Formula; Symmetry; System; Method; Remark; Result
orthorhombic Sc2Ru5Si3; Cmc21; -; r²SCAN; -; formation energy -0.70 eV/atom
monoclinic Ca6Sb2AsP; P21/c; C-for-Sb substitution; r2SCAN+rVV10 with HSE06 band edges; further charges may be stable; "0–0 transition energy for hole capture starting from charge state -1 0.93 eV; lattice reorganization energy λ (h⁺ capture, initial q = -1) 0.64 eV; average vibrational quantum for hole capture by a center of charge -1 18 meV; lower limit of the Huang-Rhys parameter for hole capture at q = -1 36.4; classical barrier ΔE_b for non-radiative hole capture in the -1 charge state 0.03 eV"
rhombohedral Y2CuTe; R3m; -; r2SCAN+SOC; -; "DOS near E_F (about ±0.2 eV) 0.743 states/eV per atom; ⟨v_F⟩ 2.939 10⁵ m/s"
rhombohedral KIrF6; R-3; -; r²SCAN; -; elastic constant C15 0.4 GPa
monoclinic Tl4SiS4; Cc; -; G0W0 from r2SCAN (with r2SCAN's spin-orbit coupling added); -; "calculated minimum direct band gap (G0W0+SOC) 3.25 eV; lowest direct bandgap relative to the fundamental bandgap (one-shot GW with spin-orbit interaction) 0.33 eV"
trigonal PbMg7S6Se2; P3m1; -; GGA-PBEsol; -; formation energy -1.21 eV/atom
triclinic C10H18Cl4CoN2O2; P-1; -; r2SCAN+rVV10; -; "fully spin-polarised energy range at the top of the valence band 0.77 eV; spin splitting between the conduction band edges 1.16 eV"
Ca4Cu2Zn3; C2/m; -; r²SCAN; -; "reflectance at 450 nm 62 %; reflectance at 550 nm 66 %; reflectance at 633 nm 75 %; reflectance at 650 nm 75 %"